According to r²SCAN+rVV10, Cu2AuGeTe4 (I-42m) has a states at Fermi level with spin-orbit coupling of 0.44 per eV per atom.
According to r²SCAN with HSE06 band edges, F on O's site in tetragonal SrTiO3 (I4/mcm) (site 8h at 0.23 0.73 0, in the growth that favours it most) (remark: further charges may be stable; By its imaginary polar vibration the perfect crystal would distort at 0 K, and these numbers are for the undistorted form) has a formation energy with Fermi level at valence band top (charge +1) of -3.24 eV and a formation energy with Fermi level at valence band top (charge 0) of 0.15 eV.
According to HSEsol, Ag6In6SbTe5S5At (P1) has a volume of 29 Å³/atom.
According to r²SCAN+rVV10, C14H8S2 (P2_1/c) has a formation energy of 0.1 eV/atom.